Computed values

LiICl₂ [P6₃/mmc, hexagonal]
functional: GAM
formation energy: -0.95 eV per atom

Np₂K₂Se₅ [Cmce, orthorhombic]
functional: r2SCAN+rVV10
formation energy: -1.57 eV per atom

AuPd2Al4 [Cmmm]
functional: DFT (PBEsol)
formation energy: -0.64 eV per atom

RbK2BiBr6 [R3]
functional: r2SCAN+rVV10
formation energy: -1.52 eV per atom

Re₂NdGe₂ [Imma, orthorhombic]
functional: r2SCAN meta-GGA
formation energy: -0.46 eV per atom

Au₅Ca₆Sb [Immm, orthorhombic]
functional: r2SCAN meta-GGA
formation energy: -0.87 eV per atom

Al₆IrCa [P4/mmm, tetragonal]
functional: r2SCAN meta-GGA
formation energy: -0.47 eV per atom

Ni₃PdSi₂ [P4mm, tetragonal]
functional: MACE-MPA-0 (machine-learned potential)
formation energy: -0.53 eV per atom

Bi₃Sn₃Au₈ [C2/m, monoclinic]
functional: r2SCAN meta-GGA
formation energy: -0.01 eV per atom

Rh₅FeV₂ [Pbam, orthorhombic]
functional: r2SCAN meta-GGA
formation energy: -0.36 eV per atom

SnCo₅As₂ [Immm, orthorhombic]
functional: optB86b-vdW
remark: doubtful: it includes the strain energy of another functional's geometry
formation energy: -0.10 eV per atom

W2Cr3Ge [R-3m]
functional: r2SCAN meta-GGA
formation energy: 0.15 eV per atom

Hg₃Cd₃Se₅Te [P3m1, trigonal]
functional: DFT-LDA
formation energy: -0.33 eV per atom

AgLa₅Se₈ [I4̄, tetragonal]
functional: r2SCAN+rVV10
formation energy: -2.11 eV per atom

Hf2ZrPd3 [P4/mmm]
functional: r2SCAN meta-GGA
formation energy: -0.61 eV per atom

RbNH₂SO₃ [Pbca, orthorhombic]
functional: r2SCAN meta-GGA
formation energy: -1.24 eV per atom